Computed values

Task: estimate the r2SCAN result for Ti5Zn3 (space group Cmmm, #65).
Answer: DOS within ~0.2 eV of E_F 0.890 states/eV per atom